Calculated properties

TiNb2O6 (space group Pmn2_1) | HSEsol | total magnetic moment per atom: 0.00 μB per atom